DFT results

Q: What does PET-MAD-S 1.6 (machine-learned potential) give for Zr₄C₃N (P4/mmm)?
A: The B_0 is 213 GPa.

Task: estimate the r2SCAN shifted to the HSE06 gap result for Ti(SeO₃)₂ (P2₁/c).
Answer: n (λ = 589 nm, E at 7° to c) 1.97, real part of the refractive index for E ∥ b at 589 nm 2.15 and principal refractive index at 589 nm (axis close to the bc-plane normal) 2.18

Q: What does r2SCAN + spin-orbit coupling give for NiPd6In (P4/mmm)?
A: The magnetic polarization J (spin only) is 0.19 T.

Q: What does r2SCAN+rVV10 give for Ba₃Se₂S (C2/c) (temperature: 300 K)?
A: The a-axis phonon thermal conductivity κ_ph is 5.0 W/(m K), the lattice thermal conductivity κ_l in the b direction is 4.5 W/(m K) and the lattice thermal conductivity along the c axis is 5.1 W/(m K).

Q: What does r2SCAN+rVV10 give for NiAu₂Bi₄ (R3̄m)?
A: The free-carrier plasma frequency is 5.99 eV, the root-mean-square Fermi velocity is 8.36 ×10⁵ m/s, the resistivity–mean free path product (ρλ) is 11.8 ×10⁻¹⁶ Ω m², the minimum plasma energy ħω_p is 5.96 eV, the largest principal plasma frequency is 6.01 eV and the product of resistivity and electron mean free path along the most favourable axis is 11.5 ×10⁻¹⁶ Ω m².

Task: estimate the r2SCAN+rVV10 result for Y(0001) on HfGeO4(112) (scheelite structure).
Answer: interlayer distance at the interface 0.88 Å

Q: What does DFT (r2SCAN) give for PdCrSnO₆ (P4₂nm) (temperature: 300 K)?
A: The a-axis phonon thermal conductivity κ_ph is 16 W/(m K), the lattice thermal conductivity κ_l in the b direction is 16 W/(m K) and the lattice thermal conductivity along the c axis is 18 W/(m K).

Task: estimate the DFT (r2SCAN) result for ErNi₁₀Si₂ (P4/nmm).
Answer: reflectivity (450 nm) 59 %, reflectivity (550 nm) 61 %, reflectivity (633 nm) 61 % and reflectivity (650 nm) 61 %

Q: What does DFT (r2SCAN) give for the (10-14) surface of AgHf2(PO4)3 (R-3c)?
A: The surface energy σ is 1.05 J/m².

Task: estimate the DFT (r2SCAN) result for BeSiN₂ (P4₁2₁2).
Answer: formation enthalpy -1.37 eV atom⁻¹

Q: What does hybrid DFT (HSE06) give for a magnesium substitutional on gallium complexed with a silicon substitutional on gallium in beta-Ga₂O₃?
A: The charge-state transition level (0/+) referenced to the VBM is 0.48 eV and the charge-state transition level (0/+) under the CBM is 3.71 eV.

Q: What does DFT (r2SCAN) give for TaMnFeCo (F4̄3m)?
A: The mean Ta Bader volume is 13.8 Å3, the mean Mn Bader volume is 11.3 Å3, the mean Fe Bader volume is 13.2 Å3 and the mean Co Bader volume is 13.4 Å3.

Q: What does DFT (r2SCAN) give for Lu₂TiO₅ (Pnma)?
A: The specific heat c_v at 298 K is 0.321 kJ/(kg K).

Q: What does HSE06 + spin-orbit coupling give for hole-type charge carriers in KC₃O₅N₄H (P1̄) (remark: The holes are so heavy that they may hop rather than move in bands, which the calculation assumes)?
A: The thermoelectric power (TEP) at 300 K with doping of 1e+18 per cubic centimetre is 777 μV K⁻¹, the thermoelectric power (TEP) at 300 K with doping of 1e+19 per cubic centimetre is 579 μV K⁻¹, the thermoelectric power (TEP) at 300 K with doping of 1e+20 per cubic centimetre is 380 μV K⁻¹ and the thermoelectric power (TEP) at 300 K with doping of 1e+21 per cubic centimetre is 178 μV K⁻¹.

Q: What does rVV10 give for InGaS₃ (Cmc2₁)?
A: The formation enthalpy is -0.73 eV atom⁻¹.

Task: estimate the DFT (r2SCAN) result for Lu₄ScRu₃ (P4/mmm).
Answer: cell volume per atom 20.6 Å³/atom

Task: estimate the DFT (r2SCAN) result for Ni5Se8 (F-43m).
Answer: Ni 3d partial density of states at the Fermi level per eV per Ni atom 0.54 and Se 4p partial density of states at the Fermi level per eV per Se atom 0.47

Q: What does DFT (r2SCAN) give for EuMo2Ge2N (P4/mmm)?
A: The absolute value of the nuclear quadrupole coupling constant of molybdenum is 6.39 MHz, the highest NQR transition frequency for Mo is 1.91 MHz, the EFG tensor eigenvalue V_zz for Ge is 3.49 ×10²¹ V/m², the Ge quadrupolar asymmetry parameter η_Q is 0.00, the absolute value of the nuclear quadrupole coupling constant of germanium is 16.6 MHz and the highest NQR transition frequency for Ge is 2.76 MHz.

Q: What does hybrid DFT (HSE06) give for Cd₃BeTe₄ (P4̄3m)?
A: The calculated direct gap E_g^dir is 2.03 eV.

Task: estimate the DFT (r2SCAN) result for CsTl2RhF6 (P21/c).
Answer: EFG tensor eigenvalue V_zz for Cs -11.1 ×10²¹ V/m², Cs quadrupolar asymmetry parameter η_Q 0.27, absolute value of the nuclear quadrupole coupling constant of cesium 0.920 MHz, highest NQR transition frequency for Cs 0.196 MHz, EFG tensor eigenvalue V_zz for Tl -4.96 ×10²¹ V/m² and Tl quadrupolar asymmetry parameter η_Q 0.31

Task: estimate the r2SCAN + spin-orbit coupling result for Rb₃B₆O₁₀Br (R3m).
Answer: r²SCAN energy gap with spin-orbit interaction 5.70 eV

Task: estimate the DFT (r2SCAN) result for Y2Co3Ni (R-3m).
Answer: B_0 112 GPa

Q: What does r2SCAN+rVV10 give for Sb₂AsSe (Cm) (remark: metallic, and in good metals electrons carry most of the heat)?
A: The bulk-to-shear modulus ratio is 2.79, the longitudinal acoustic velocity is 3.12 km/s, the transverse elastic wave velocity v_t is 1.54 km/s, the v_m is 1.73 km/s, the characteristic Debye temperature Θ is 173 K and the lower limit of lattice thermal conductivity is 0.39 W/(m K).

Task: estimate the r2SCAN+rVV10 with HSE06 band edges result for cubic BeTe(110) covered by hexagonal WSe₂(0001).
Answer: valence band offset ΔE_v (positive if lower in BeTe) 0.39 eV and conduction band offset ΔE_c (positive if lower in BeTe) -0.58 eV